Calculated properties

With r2SCAN meta-GGA, we obtain for Y₂RuPdGa₄ in Amm2 a volume of the unit cell (Z = 2) of 292.2 Å³ and a volume per atom of 18.26 Å³.
Calculations on ZrPt₂Se₆ in P3̄m1 with rVV10 yield a unit-cell volume (9 atoms) of 209.7 Å³.